{"compound": "cubic LaMg3(100) on monoclinic hafnium oxide (10-1)", "method": "r2SCAN+rVV10", "remark": "this method failed a lab check: work of separation", "W_sep [J/m^2]": 1.51}
{"compound": "glassy O-Si-Ca-Mg (20 at.% Si, 10 at.% Ca and 10 at.% Mg, balance O)", "system": "chromium dopant on a magnesium site", "method": "DFT-HSE06", "remark": "this method failed its lab check; a learned potential made the glass; HSE06 spreads holes too much in silica; often metastable; the carrier often lies away from the defect", "standard deviation of the (+3/+2) trap level above E_V among sites [eV]": 0.39}
{"compound": "SrLaCu2P2", "space_group": "P-3m1", "method": "DFT-r2SCAN", "heat of formation [eV/atom]": -1.05}
{"compound": "ZnNiSnF6", "space_group": "P312, no. 149", "method": "DFT-HSE06", "computed band gap [eV]": 4.78}
{"compound": "Y3PdCu2Al3", "space_group": "P-62m, no. 189", "method": "DFT-r2SCAN", "imaginary dielectric function ε_2 (interband only) at 3 eV": 12, "imaginary dielectric function ε_2 (interband only) at 5 eV": 7.7}
{"compound": "CuSb6O8(SO4)2", "space_group": "P-1, no. 2", "system": "(010) face, terminated by 2 O, with Sb beneath", "method": "r2SCAN+rVV10", "E_surf [J/m^2]": 0.53}
{"compound": "wurtzite GaN", "space_group": "P63mc", "system": "B on Ga's site next to Fe on Ga's site", "method": "DFT-HSE06", "total magnetisation (charge state +1) [μ_B]": 4, "total magnetisation (charge state 0) [μ_B]": 5, "total magnetisation (charge state -1) [μ_B]": 4}
{"compound": "VReSe3Te", "space_group": "Pm", "method": "rev-vdW-DF2", "heat of formation [eV/atom]": -0.45}
{"compound": "Cu3WO5", "space_group": "C2/m, no. 12", "method": "r2SCAN+U", "atomic volume [A^3/atom]": 12.9}
{"compound": "La4SnSbSe2", "space_group": "P2/m", "method": "DFT-r2SCAN", "a [Å]": 7.743, "length of lattice vector b [Å]": 4.517, "lattice constant c [Å]": 7.826}
{"compound": "LiCoCrO4", "space_group": "C2/c", "method": "r2SCAN+U", "a-axis hole effective mass [m_e]": 3.9, "hole eff. mass (b direction) [m_e]": 4.1}
{"compound": "La2PtAu", "space_group": "P4/mmm", "method": "DFT-PBEsol", "atomic volume [A^3/atom]": 24.5}
{"compound": "Li4MnBr6F", "space_group": "F-43m", "method": "DFT-HSE06", "computed E_g (one spin channel) [eV]": 4.61}
{"compound": "CeSnO4", "space_group": "P4/mmm", "system": "-3% biaxial strain in the (001) plane", "method": "SevenNet-l3i5 (machine-learned potential)", "lowest optical-branch frequency at the BZ center (negative for an imaginary mode) [cm⁻¹]": -200.8}
{"compound": "NiPd9Pt2", "space_group": "P4/mmm, no. 123", "method": "DFT-r2SCAN", "N(E_F) with SOC [per eV per atom]": 1.38}
{"compound": "La4Cu5As8", "space_group": "Amm2, no. 38", "method": "DFT-r2SCAN", "Drude plasma energy ħΩ_p [eV]": 3.53, "Fermi velocity v_F (rms) [×10⁵ m/s]": 7.88, "product of electrical resistivity ρ and carrier mean free path λ [×10⁻¹⁶ Ω m²]": 34.6, "ω_p,min [eV]": 0.78, "plasma frequency along the direction where it is highest [eV]": 4.30, "ρ × λ (best axis) [×10⁻¹⁶ Ω m²]": 23.6}
{"compound": "HgBeSe2", "space_group": "I-42d, no. 122", "system": "n-type conduction", "method": "r2SCAN + SOC", "(PF/τ)_max (300 K) [×10¹⁰ W/(m K² s)]": 1.5, "(PF/τ)_max (600 K) [×10¹⁰ W/(m K² s)]": 4.1, "(PF/τ)_max (900 K) [×10¹⁰ W/(m K² s)]": 13}
{"compound": "LaYI2Cl4", "space_group": "Amm2, no. 38", "method": "DFT-HSE06", "atomic volume [A^3/atom]": 33.3}
{"compound": "HgB2F6", "space_group": "C2/c, no. 15", "method": "r2SCAN+rVV10", "effective mass of electrons along the crystallographic b axis [m_e]": 0.83, "electron effective mass along a direction 4° from [001] [m_e]": 0.84, "electron effective mass at 4° from the normal to the bc plane [m_e]": 2.8}
{"compound": "La2Ni2Ge2C", "space_group": "C2/m, no. 12", "method": "DFT-r2SCAN", "magnitude of C_Q(Ni) [MHz]": 10.6, "highest Ni NQR frequency [MHz]": 5.53, "EFG V_zz (Ge) [×10²¹ V/m²]": 8.92, "germanium electric field gradient (EFG) asymmetry parameter": 0.53, "magnitude of C_Q(Ge) [MHz]": 42.3, "highest Ge NQR frequency [MHz]": 6.89}
{"compound": "Y3AgCd3Ga2", "space_group": "P-62m, no. 189", "method": "DFT-r2SCAN", "absorptive part ε_2 of the interband dielectric function averaged from 800 to 2500 nm": 26}
{"compound": "TlAgPtF6", "space_group": "P312, no. 149", "method": "DFT-r2SCAN", "atomic volume [A^3/atom]": 18.4}
{"compound": "Ca2NI", "space_group": "P6_3/mmc, no. 194", "method": "DFT-r2SCAN", "D_calc [g cm⁻³]": 4.03, "energy relative to competing phases [meV atom⁻¹]": -69, "atomisation energy per atom [eV/atom]": 3.93}
{"compound": "perite (PbBiO2Cl)", "method": "DFT-r2SCAN", "electron DOS effective mass [m_e]": 0.37, "300 K effective density of conduction-band states N_C [per cm³]": 5.6e+18, "energy separation to the next conduction band [eV]": 0.73, "effective mass of holes [m_e]": 2.0, "hole density-of-states effective mass [m_e]": 8.3, "effective valence band density of states (300 K) [per cm³]": 6e+20}
{"compound": "AgAl3", "space_group": "P2/c, no. 13", "method": "DFT-r2SCAN", "optical dielectric constant (real part, 633 nm)": -28, "imaginary part of the dielectric constant at a wavelength of 633 nm": 27}
{"compound": "Cs2AgCl", "space_group": "P4/mmm, no. 123", "method": "DFT-PBEsol", "conduction-band effective mass [m_e]": 0.35}
{"compound": "YRu2B2", "space_group": "I4/mmm, no. 139", "method": "DFT-r2SCAN", "atomic volume [A^3/atom]": 14.7}
{"compound": "MnBeZn2O4", "space_group": "I-42m", "system": "-2.4% uniaxial strain along [110]", "method": "r2SCAN+rVV10", "atomic volume [A^3/atom]": 10.4}
{"compound": "Ni4MnCu3", "space_group": "Fmm2, no. 42", "method": "PET-OMat-S (machine-learned potential)", "remark": "doubtful: the cell and its end members may not have kept one structure", "mixing energy relative to NiCu and NiMn in the Pmmn structure [meV atom⁻¹]": -18.64}
{"compound": "In7AlAs8", "space_group": "F-43m, no. 216", "system": "zinc dopant on an aluminum site", "method": "the study of a defect (r2SCAN+rVV10, against HSE06's band edges)", "formation energy of the defect with the Fermi level at mid-gap, under growth conditions that favour it [eV]": 0.13, "mid-gap defect formation energy minimised over sites and allowed chemical potentials [eV]": 0.13}
{"compound": "Ba5CaTe6", "space_group": "C2/m, no. 12", "system": "at 300 K", "method": "r2SCAN+rVV10", "lattice component of thermal conductivity (κ_l) [W/(m·K)]": 3.5, "lattice thermal conductivity κ_pure of isotopically pure material [W/(m·K)]": 3.5, "lattice thermal conductivity κ_L for 100 nm grains [W/(m·K)]": 2.4, "phonon thermal diffusivity D_ph [mm²/s]": 3.5, "volumetric heat capacity at constant volume [MJ/(m³ K)]": 0.99, "mode-heat-capacity-weighted average anharmonic linewidth as a percentage of frequency": 1.5}
{"compound": "spinel NiCo2S4", "method": "DFT-r2SCAN", "Drude plasma frequency [eV]": 2.7, "rms Fermi velocity √⟨v_F²⟩ [×10⁶ m/s]": 0.30, "N(E_F) for both spins [per eV per atom]": 0.47, "λ_ep": 0.34, "transport electron-phonon coupling constant": 0.34, "phonon energy at which the cumulative transport electron-phonon coupling reaches half its total [meV]": 29}